Formula & Space group & Method & Energy relative to the I-4 order [meV/atom] \\
\hline
TlCdZnAgS$_{4}$ & Aem2, no. 39 & HSE06 hybrid DFT & 3.866 \\